| Crystal | Symmetry | System | Method | Density of states within about 0.4 eV of the Fermi level [states/eV per atom] | Spin polarisation near the Fermi level [%] |
|---|---|---|---|---|---|
| tetragonal KFeAs | No. 129 | iron-site copper (Cu_Fe), sublattice concentration 1/8 | r2SCAN | 0.665 | -11.81 |